Calculated properties

Calculations on lithium orthogermanate (Li4GeO4) (P-1) with r2SCAN yield a cell volume of 175.9 Å³ and a number of atoms in the cell of 18.
Calculations on C14H8Br2O2 (P21212) with r2SCAN+rVV10 yield a cell volume of 583.4 Å³, a number of atoms in the cell of 52 and a volume per atom of 11.22 Å³.
With EAM (force field), we obtain for FePdNi (I4mm) a cell volume (Z = 2) of 75.48 Å³.
With PET-MAD-S 1.6 (machine-learned potential), we obtain for chalcopyrite AISe (I-42d) a cell volume of 447.9 Å³, a number of formula units Z of 4 and a volume per atom of 27.99 Å³.